Computed values

When Ag1 Au1 O4 Sr2 [C2/m, monoclinic] is calculated with PBEsol, the elastic Debye temperature is 286.8 K.
When a ramsdellite-type TiO2(210) slab is calculated with r2SCAN, the surface energy is 0.7 J/m². When TiO2 (rutile, P42/mnm) is measured, the mean surface energy is 2.2 J/m² (calorimetry).
We ran r2SCAN+rVV10 with HSE06 band edges on a gallium-site vacancy in Cl1 Ga1 Te1 [Pnnm, orthorhombic] (remark: further charges may be stable) and found that its transition level above valence band (+1/0) is 0.54 eV, its transition level below conduction band (+1/0) is 2.49 eV, its transition level above valence band (0/-1) is 1.27 eV, its transition level below conduction band (0/-1) is 1.75 eV, its transition level above valence band (-1/-2) is 2.08 eV and its transition level below conduction band (-1/-2) is 0.95 eV.
When Hf2 P4 Pd4 Zr1 [Pm, monoclinic] is calculated with r2SCAN, the plasma frequency is 1.13 eV, the rms Fermi velocity is 2.86 ×10⁵ m/s, the resistivity times mean free path is 120 ×10⁻¹⁶ Ω m², the lowest plasma frequency is 0.91 eV, the highest plasma frequency is 1.33 eV and the resistivity times mean free path along best axis is 98.5 ×10⁻¹⁶ Ω m².
When Cr1 Cu2 Rb2 S4 [P4_2/mcm, tetragonal] is calculated with r2SCAN, the shear modulus is 20.0 GPa, the Young's modulus is 50.5 GPa, the Poisson ratio is 0.26, the density is 3.87 g/cm³, the hydrostatic bulk modulus is 35.2 GPa and the universal anisotropy index is 0.28.
We ran r2SCAN on Ni2 Sn1 Y2 [Immm, orthorhombic] and found that its resistivity at 300 K (a) is 29 μΩ cm, its resistivity at 300 K (b) is 57 μΩ cm and its resistivity at 300 K (c) is 35 μΩ cm.
We ran r2SCAN+rVV10 on Hf2SeS3 [P-3m1] and found that its calculated layer band gap is 1.24 eV and its calculated layer band gap with spin-orbit coupling is 1.13 eV.
We ran r2SCAN on Bi1 C1 Mg1 Y2 [P4/mmm, tetragonal] and found that its absorption of a small sphere in water (400 to 700 nm) is 13 μm²/μm³ and its absorption of a small sphere in water (700 to 1350 nm) is 7.0 μm²/μm³.
We ran HSE06 on CaC2-type SrC2 and found that its calculated band gap is 3.0 eV.
When C34H22N4O8 [P-1, triclinic] is calculated with r2SCAN+rVV10, the energy above hull is 205 meV/atom, the cohesive energy is 5.46 eV/atom and the density is 1.64 g/cm³.
We ran r2SCAN on B2 F2 O3 Sn1 [P31m, trigonal] and found that its energy above hull is 0.0 meV/atom, its cohesive energy is 5.76 eV/atom, its density is 4.46 g/cm³ and its formation energy with spin-orbit coupling is -2.513 eV/atom.
We ran r2SCAN+rVV10 on a-Zn0.75Si0.25O1.25 (remark: a learned potential made the glass) and found that its density is 4.59 g/cm³.
We ran r2SCAN+rVV10 with HSE06 band edges on Sn on Sb's site in ScSbSe3 [P21/m] and found that its transition level above valence band (0/-1) is 0.03 eV and its transition level below conduction band (0/-1) is 1.10 eV.
When Zr0.45Ti0.2Mo0.06Si0.29 metallic glass is calculated with r2SCAN (remark: a learned potential made the glass), the harmonic heat capacity (500 K) is 0.374 J/(g K) and the harmonic heat capacity (600 K) is 0.378 J/(g K).
When Ba4 Ir1 Se1 [C2/m, monoclinic] is calculated with r2SCAN+rVV10, the field gradient Vzz (Se) is -2.32 ×10²¹ V/m² and the field gradient's asymmetry (Se) is 0.58.
We ran r2SCAN on CaYAu5Ga2 [P4/mmm] and found that its width of hyperbolic range is 0.00 eV and its mean interband ε2 from 800 to 2500 nm is 41.
We ran r2SCAN on Ba2InO3Cl [P4/nmm] (at 300 K) and found that its median free path (heat carriers) is 18 nm, its median speed (heat carriers) is 2.1 km/s and its median lifetime (heat carriers) is 8.7 ps.
We ran r2SCAN on Mg1 Pt5 Zn2 [I4/mmm, tetragonal] and found that its interband ε2 (3 eV) is 12 and its interband ε2 (5 eV) is 5.9.
We ran r2SCAN on a film of NiB on CdTe(110) and found that its interface energy is 0.83 J/m².
We ran r2SCAN on the (10-10) surface of Co3AuSn2 [P-3m1] (14.9 Å film) and found that its calculated band gap is 0.0 eV.
When Sr3SbBr3 [Pm-3m] is calculated with AMSET (on r2SCAN's bands), the mobility of electrons in the photodiode is 15.5 cm²/(V s) and the mobility of holes in the photodiode is 21.6 cm²/(V s).
When Mg3 Zn1 Zr12 [P4/mmm, tetragonal] is calculated with r2SCAN, the shear modulus is 43.1 GPa, the Young's modulus is 110 GPa, the Poisson ratio is 0.28, the density is 5.82 g/cm³, the hydrostatic bulk modulus is 83.3 GPa and the universal anisotropy index is 0.26.
When holes in Mg2ScSbO6 [R3] is calculated with HSE06 + SOC, the Seebeck coefficient at 900 K (doping 1e+18 per cm³) is 904 μV/K, the Seebeck coefficient at 900 K (doping 1e+19 per cm³) is 706 μV/K, the Seebeck coefficient at 900 K (doping 1e+20 per cm³) is 508 μV/K and the Seebeck coefficient at 900 K (doping 1e+21 per cm³) is 310 μV/K.
We ran r2SCAN on Nb1 Ni2 Sc1 Sn2 [R3m, rhombohedral] and found that its largest Pockels coefficient is 2.30 pm/V, its largest n3r is 205 pm/V and its largest n3r over the permittivity along the field is 7.92 pm/V.
When As1 Au1 Cu14 [Amm2, orthorhombic] is calculated with r2SCAN, the mean Bader charge (Cu) is 0.05 e, the mean Bader charge (Au) is -0.55 e and the mean Bader charge (As) is -0.22 e.
We ran r2SCAN+rVV10 on C6H15CdN9O3 [Cc, monoclinic] and found that its energy above hull is 181 meV/atom, its cohesive energy is 4.23 eV/atom and its density is 2.07 g/cm³.
When Ag1 Lu1 Mg1 Te3 [R3m, rhombohedral] is calculated with HSE06, the calculated least direct gap is 2.64 eV.
We ran DD-RSH-CAM on an oxygen-site vacancy in N-Nb2O5 [C2/m, monoclinic] (4i position, fractional coordinates 0.3, 0, 0.78) (remark: further charges may be stable; By its imaginary polar vibration the perfect crystal would distort at 0 K, and these numbers are for the undistorted form) and found that its zero phonon line (hole capture at charge +1) is 3.01 eV, its relaxation energy (hole capture at charge +1) is 1.20 eV, its mean phonon energy (hole capture at charge +1) is 86 meV, its lower bound on the Huang Rhys factor (hole capture at charge +1) is 14.0, its classical barrier to nonradiative capture (hole capture at charge +1) is 0.68 eV and its emission peak if radiative (hole capture at charge +1) is 1.81 eV.
When a-Ta0.75Al0.25O2.25 is calculated with r2SCAN+rVV10 (remark: a learned potential made the glass; this method failed its lab check; its conductivities tend to be low), the Allen-Feldman thermal conductivity (100 K) is 0.346 W/(m K), the Allen-Feldman thermal conductivity (150 K) is 0.470 W/(m K), the Allen-Feldman thermal conductivity (200 K) is 0.561 W/(m K), the Allen-Feldman thermal conductivity (250 K) is 0.629 W/(m K), the Allen-Feldman thermal conductivity (400 K) is 0.750 W/(m K) and the Allen-Feldman thermal conductivity (500 K) is 0.791 W/(m K).
When AgPtCu2 [P2/c] (2 + 2 superlattice) is calculated with r2SCAN, the mean distance from Pt to its 12 nearest neighbours is 2.706 Å and the mean distance from Ag to its 12 nearest neighbours is 2.728 Å.
When a magnesium-site vacancy in corundum-type Mg4Nb2O9 (4d position, fractional coordinates 1/3, 2/3, 0.02) is calculated with r2SCAN with HSE06 band edges, the emission width at 300 K (electron capture at charge -1) is 0.75 eV.
When Cs1 F3 Pb1 [R3c, rhombohedral] is calculated with r2SCAN, the electron density of states mass is 2.1 m_e, the effective density of conduction states at 300 K is 7.4e+19 per cm³, the distance to the next conduction band is 0.00 eV, the hole mass is 0.72 m_e, the hole density of states mass is 0.70 m_e and the effective density of valence states at 300 K is 1.5e+19 per cm³.